Calculated properties

tetragonal AuSn<sub>3</sub>Se<sub>4</sub> [I4/mmm, tetragonal] | r2SCAN+rVV10 | occupied Se 4p band centre relative to E<sub>F</sub>: -3.61 eV
SrIn2Bi2 [Cmcm] | r2SCAN+rVV10 | occupied Bi 6p band centre relative to E<sub>F</sub>: -2.07 eV
Ba2AlBi2 [#72] | r2SCAN+rVV10 | occupied Bi 6p band centre relative to E<sub>F</sub>: -2.57 eV
trigonal TlAgSbBr<sub>6</sub> [P-31c, trigonal] | r2SCAN+rVV10 | occupied Sb 5s band centre relative to E<sub>F</sub>: -8.11 eV | 5p-projected electron count per Sb site in the occupied bands: 2.2 | 4p-projected electron count per Br site in the occupied bands: 5.3 | occupied Br 4p band centre relative to E<sub>F</sub>: -2.43 eV
TlCuSn2S4 [Cmcm] | r2SCAN | occupied Sn 5s band centre relative to E<sub>F</sub>: -6.52 eV | 5p-projected electron count per Sn site in the occupied bands: 1.8 | 3p-projected electron count per S site in the occupied bands: 4.7 | occupied S 3p band centre relative to E<sub>F</sub>: -3.51 eV
rhombohedral K<sub>3</sub>U<sub>3</sub>GeS<sub>8</sub> [R-3m, rhombohedral] | r2SCAN+rVV10 | occupied Ge 4s band centre relative to E<sub>F</sub>: -6.73 eV | 4p-projected electron count per Ge site in the occupied bands: 1.7 | 3p-projected electron count per S site in the occupied bands: 4.6 | occupied S 3p band centre relative to E<sub>F</sub>: -3.38 eV
monoclinic Y<sub>6</sub>BiSb<sub>2</sub>As<sub>3</sub> [C2/m, monoclinic] | r2SCAN+rVV10 | occupied Sb 5s band centre relative to E<sub>F</sub>: -9.06 eV | 5p-projected electron count per Sb site in the occupied bands: 3.9 | occupied Sb 5p band centre relative to E<sub>F</sub>: -2.14 eV | 4s-projected electron count per As site in the occupied bands: 1.5 | occupied As 4s band centre relative to E<sub>F</sub>: -10.65 eV | 4p-projected electron count per As site in the occupied bands: 4.0
monoclinic La<sub>4</sub>SbP<sub>2</sub>Se [P2/m, monoclinic] | r2SCAN+rVV10 | occupied Sb 5p band centre relative to E<sub>F</sub>: -2.06 eV | 3p-projected electron count per P site in the occupied bands: 3.8 | occupied P 3p band centre relative to E<sub>F</sub>: -2.50 eV | 4p-projected electron count per Se site in the occupied bands: 4.6 | occupied Se 4p band centre relative to E<sub>F</sub>: -3.84 eV
orthorhombic LaTiBi<sub>3</sub> [Pbcm, orthorhombic] | r2SCAN+rVV10 | occupied Bi 6s band centre relative to E<sub>F</sub>: -10.84 eV | 6p-projected electron count per Bi site in the occupied bands: 3.4 | occupied Bi 6p band centre relative to E<sub>F</sub>: -2.46 eV
rhombohedral La<sub>8</sub>As<sub>3</sub>PTe<sub>4</sub> [R-3m, rhombohedral] | r2SCAN+rVV10 | occupied As 4p band centre relative to E<sub>F</sub>: -2.59 eV | 3p-projected electron count per P site in the occupied bands: 3.8 | occupied P 3p band centre relative to E<sub>F</sub>: -2.67 eV | 5s-projected electron count per Te site in the occupied bands: 1.6 | occupied Te 5s band centre relative to E<sub>F</sub>: -11.88 eV | 5p-projected electron count per Te site in the occupied bands: 4.4
CoInCr4Se8 [F-43m] | r2SCAN | occupied Cr 3d band centre relative to E<sub>F</sub>: -2.93 eV | 4p-projected electron count per Se site in the occupied bands: 4.7 | occupied Se 4p band centre relative to E<sub>F</sub>: -3.85 eV
hexagonal SnTaS<sub>2</sub> [P6<sub>3</sub>/mmc, hexagonal] | r2SCAN | occupied S 3p band centre relative to E<sub>F</sub>: -4.20 eV
CoFeY2Ge2C [Cm] | r2SCAN | occupied Ge 4s band centre relative to E<sub>F</sub>: -9.18 eV | 4p-projected electron count per Ge site in the occupied bands: 3.1 | occupied Ge 4p band centre relative to E<sub>F</sub>: -3.19 eV | 2p-projected electron count per C site in the occupied bands: 3.3 | occupied C 2p band centre relative to E<sub>F</sub>: -4.02 eV
wurtzite InBi | r2SCAN+rVV10 | occupied Bi 6p band centre relative to E<sub>F</sub>: -2.54 eV
monoclinic La<sub>6</sub>P<sub>2</sub>Se<sub>3</sub>S [C2/m, monoclinic] | r2SCAN+rVV10 | occupied Se 4p band centre relative to E<sub>F</sub>: -4.20 eV | 3p-projected electron count per S site in the occupied bands: 4.5 | occupied S 3p band centre relative to E<sub>F</sub>: -4.63 eV
La8Sb4AsSe3 [R-3m] | r2SCAN+rVV10 | occupied Se 4p band centre relative to E<sub>F</sub>: -4.22 eV
monoclinic La<sub>4</sub>Sb<sub>2</sub>AsTe [P2/m, monoclinic] | r2SCAN+rVV10 | occupied Te 5s band centre relative to E<sub>F</sub>: -12.00 eV | 5p-projected electron count per Te site in the occupied bands: 4.4 | occupied Te 5p band centre relative to E<sub>F</sub>: -3.79 eV
orthorhombic Ba<sub>2</sub>Sn<sub>2</sub>Bi [Cmmm, orthorhombic] | r2SCAN+rVV10 | occupied Bi 6s band centre relative to E<sub>F</sub>: -10.54 eV | 6p-projected electron count per Bi site in the occupied bands: 4.2 | occupied Bi 6p band centre relative to E<sub>F</sub>: -1.84 eV
orthorhombic YZr<sub>2</sub>As<sub>3</sub> [Immm, orthorhombic] | r2SCAN | occupied As 4p band centre relative to E<sub>F</sub>: -3.71 eV
monoclinic AuSn<sub>4</sub>SeS<sub>2</sub> [P2/m, monoclinic] | r2SCAN | occupied Se 4p band centre relative to E<sub>F</sub>: -3.80 eV | 3p-projected electron count per S site in the occupied bands: 4.5 | occupied S 3p band centre relative to E<sub>F</sub>: -3.95 eV